{"compound": "BaMg2P2", "space_group": "I4/mmm", "method": "r²SCAN", "lowest ω_opt(Γ) (< 0 if imaginary) [cm-1]": 57.22, "mean linear expansion coefficient α at 300 K [10⁻⁶/K]": 16.41, "basal-plane linear expansion coefficient α⊥ at 300 K [10⁻⁶/K]": 14.78, "αc at 300 K [10⁻⁶/K]": 19.67, "Gruneisen gamma at 300 K": 1.532, "constant-pressure heat capacity (Cp) at 300 K [J/(mol K)]": 115.20}
{"compound": "GeSi3", "space_group": "Cmcm", "method": "PBEsol", "lowest ω_opt(Γ) (< 0 if imaginary) [cm-1]": 78.44, "mean linear expansion coefficient α at 300 K [10⁻⁶/K]": 3.099, "Gruneisen gamma at 300 K": 0.487, "constant-pressure heat capacity (Cp) at 300 K [J/(mol K)]": 83.16, "298.15 K entropy [J/(mol K)]": 90.72}
{"compound": "SnCoGe", "space_group": "F-43m", "method": "r²SCAN", "lowest ω_opt(Γ) (< 0 if imaginary) [cm-1]": 153.1, "mean linear expansion coefficient α at 300 K [10⁻⁶/K]": 13.67, "Gruneisen gamma at 300 K": 2.082, "constant-pressure heat capacity (Cp) at 300 K [J/(mol K)]": 74.16, "298.15 K entropy [J/(mol K)]": 107.13}
{"compound": "InGa3Al2N6", "space_group": "Pmm2", "method": "PBEsol", "lowest ω_opt(Γ) (< 0 if imaginary) [cm-1]": 94.49, "mean high-frequency relative permittivity": 5.832, "mean linear expansion coefficient α at 300 K [10⁻⁶/K]": 3.561, "Gruneisen gamma at 300 K": 0.785, "constant-pressure heat capacity (Cp) at 300 K [J/(mol K)]": 208.6, "298.15 K entropy [J/(mol K)]": 189.7}
{"compound": "Sr3BiO", "space_group": "Pm-3m", "method": "PET-OMAD-S (machine-learned potential)", "lowest ω_opt(Γ) (< 0 if imaginary) [cm-1]": 77.36, "mean linear expansion coefficient α at 300 K [10⁻⁶/K]": 28.08, "Gruneisen gamma at 300 K": 2.164, "constant-pressure heat capacity (Cp) at 300 K [J/(mol K)]": 126.65, "298.15 K entropy [J/(mol K)]": 211.05}
{"compound": "PtCu3", "space_group": "P63/mmc", "method": "PET-OMAD-S (machine-learned potential)", "lowest ω_opt(Γ) (< 0 if imaginary) [cm-1]": 59.68, "mean linear expansion coefficient α at 300 K [10⁻⁶/K]": 13.53, "basal-plane linear expansion coefficient α⊥ at 300 K [10⁻⁶/K]": 12.54, "αc at 300 K [10⁻⁶/K]": 15.50, "Gruneisen gamma at 300 K": 2.391, "constant-pressure heat capacity (Cp) at 300 K [J/(mol K)]": 97.36}
{"compound": "CaRh2P2", "space_group": "I4/mmm", "method": "PBEsol", "lowest ω_opt(Γ) (< 0 if imaginary) [cm-1]": 98.31, "mean linear expansion coefficient α at 300 K [10⁻⁶/K]": 11.29, "Gruneisen gamma at 300 K": 2.058, "constant-pressure heat capacity (Cp) at 300 K [J/(mol K)]": 116.80, "298.15 K entropy [J/(mol K)]": 136.35}
{"compound": "Mo3Cr", "space_group": "Pm-3n", "method": "PBEsol", "lowest ω_opt(Γ) (< 0 if imaginary) [cm-1]": 132.8, "mean linear expansion coefficient α at 300 K [10⁻⁶/K]": 5.181, "Gruneisen gamma at 300 K": 1.590, "constant-pressure heat capacity (Cp) at 300 K [J/(mol K)]": 94.88, "298.15 K entropy [J/(mol K)]": 113.48}
{"compound": "BaSrAg2Sb2", "space_group": "P-3m1", "method": "r²SCAN", "lowest ω_opt(Γ) (< 0 if imaginary) [cm-1]": 51.83, "mean linear expansion coefficient α at 300 K [10⁻⁶/K]": 14.62, "basal-plane linear expansion coefficient α⊥ at 300 K [10⁻⁶/K]": 14.42, "αc at 300 K [10⁻⁶/K]": 15.03, "Gruneisen gamma at 300 K": 1.381, "constant-pressure heat capacity (Cp) at 300 K [J/(mol K)]": 149.46}
{"compound": "MgCu2SnTe4", "space_group": "I-42m", "method": "r²SCAN", "lowest ω_opt(Γ) (< 0 if imaginary) [cm-1]": 47.10, "mean linear expansion coefficient α at 300 K [10⁻⁶/K]": 8.567, "Gruneisen gamma at 300 K": 0.934, "constant-pressure heat capacity (Cp) at 300 K [J/(mol K)]": 193.36, "298.15 K entropy [J/(mol K)]": 333.76}
{"compound": "AuCu", "space_group": "Pmmn", "method": "r²SCAN", "lowest ω_opt(Γ) (< 0 if imaginary) [cm-1]": 65.27, "mean linear expansion coefficient α at 300 K [10⁻⁶/K]": 15.47, "Gruneisen gamma at 300 K": 2.472, "constant-pressure heat capacity (Cp) at 300 K [J/(mol K)]": 50.32, "298.15 K entropy [J/(mol K)]": 83.04, "observed": "AuCu (phase not stated): heat capacity = 11.9 cal/(mol K) (298.15 K), standard entropy = 19.1 cal/(mol K) (298.15 K); AuCu (ordered, face-centred tetragonal, P4/mmm): linear thermal expansion coefficient = 13.3 10⁻⁶/K (293 K)"}
{"compound": "MgBe2Se3", "space_group": "Cc", "method": "PBEsol", "lowest ω_opt(Γ) (< 0 if imaginary) [cm-1]": 73.87, "mean high-frequency relative permittivity": 5.742, "mean linear expansion coefficient α at 300 K [10⁻⁶/K]": 6.534, "Gruneisen gamma at 300 K": 0.730, "constant-pressure heat capacity (Cp) at 300 K [J/(mol K)]": 126.90, "298.15 K entropy [J/(mol K)]": 153.90}